Ag1 Al1 Cu1 Zr1 (space group P4mm, no. 99) by SevenNet-0 (machine-learned potential) → lowest zone-centre optic mode frequency (negative when imaginary) 104.0 cm-1
CoNiAl2 (space group P4/mmm) by PBEsol → lowest zone-centre optic mode frequency (negative when imaginary) 186.8 cm-1
Al1 In1 P2 (space group P3m1, no. 156) by PBEsol → lowest zone-centre optic mode frequency (negative when imaginary) 71.92 cm-1, isotropic average of the lattice thermal conductivity tensor at room temperature 36.47 W m-1 K-1, phonon thermal conductivity perpendicular to the c-axis at room temperature 41.54 W m-1 K-1, lattice contribution to the c-axis thermal conductivity at room temperature 26.34 W m-1 K-1, Tr(κL)/3 at room temperature with zero isotopic mass variance 36.59 W m-1 K-1
B2 Ga1 P3 (space group I-4m2, no. 119) by PET-MAD-S 1.6 (machine-learned potential) → lowest zone-centre optic mode frequency (negative when imaginary) 159.3 cm-1, isotropic average of the lattice thermal conductivity tensor at room temperature 92.66 W m-1 K-1, phonon thermal conductivity perpendicular to the c-axis at room temperature 111.7 W m-1 K-1, Tr(κL)/3 at room temperature with zero isotopic mass variance 99.78 W m-1 K-1
Cs2 Ge1 H6 (space group Fm-3m, no. 225) by LDA → lowest zone-centre optic mode frequency (negative when imaginary) 74.27 cm-1
CdAs2O6 (space group P-31m), at 1.5 GPa by PBEsol → lowest zone-centre optic mode frequency (negative when imaginary) 131.4 cm-1, isotropic average of the lattice thermal conductivity tensor at room temperature 10.81 W m-1 K-1, phonon thermal conductivity perpendicular to the c-axis at room temperature 13.13 W m-1 K-1, lattice contribution to the c-axis thermal conductivity at room temperature 6.167 W m-1 K-1, Tr(κL)/3 at room temperature with zero isotopic mass variance 10.96 W m-1 K-1
tetradymite-type Bi2SeTe2 by rev-vdW-DF2 → lowest zone-centre optic mode frequency (negative when imaginary) 38.03 cm-1
CuS (space group P63/mmc) by LDA → lowest zone-centre optic mode frequency (negative when imaginary) 98.37 cm-1